VFeIrGe (F-43m) | DFT-LDA (remark: not the ground state) | M<sub>tot</sub> per f.u.: 1.84 μ_B
Li1 Rh1 Se2 (P-3m1) | r2SCAN+rVV10 | M<sub>tot</sub> per f.u.: 0.00 μ_B
Li2MnO2 (Immm) | BLYP (remark: not the ground state) | M<sub>tot</sub> per f.u.: 3.0 μ_B
F7 Fe1 K1 Mn1 (Imma) | r2SCAN+U | M<sub>tot</sub> per f.u.: 1.0 μ_B
Co2 Ge1 Ni2 Si1 (P4mm) | HISS (remark: another spin order may be lower) | M<sub>tot</sub> per f.u.: 3.63 μ_B
D019 MoCo<sub>3</sub> | PBEsol+SOC (remark: other calculations of this phase find no net moment) | M<sub>tot</sub> per f.u.: 0.77 μ_B
cubic tetranickel nitride | r²SCAN | M<sub>tot</sub> per f.u.: 1.90 μ_B
beta-trimagnesium diarsenide (P-3m1) | r²SCAN | M<sub>tot</sub> per f.u.: 0.00 μ_B
Cl1 O3 Sc1 Sr2 (P4/nmm) | r2SCAN+rVV10 | M<sub>tot</sub> per f.u.: 0.00 μ_B
Ag4SbTe (R3m) | r2SCAN+rVV10 | M<sub>tot</sub> per f.u.: 0.00 μ_B
Cu4 Mn1 Pd4 (I4/mmm) | DFT-LDA | M<sub>tot</sub> per f.u.: 4.20 μ_B
Gd1 Pb1 Pd2 (Fm-3m) | r²SCAN (remark: the magnetic order is undecided) | M<sub>tot</sub> per f.u.: 0.00 μ_B